With r²SCAN+rVV10, we obtain for CaAu2GeSe4 (I222) a unit cell volume of 412.2 Å³ and a number of atoms in the cell of 16.
Calculations on Li3Sc3Ag3Al2Ga (Imm2) with r2SCAN yield a unit cell volume (24 atoms) of 401.0 Å³.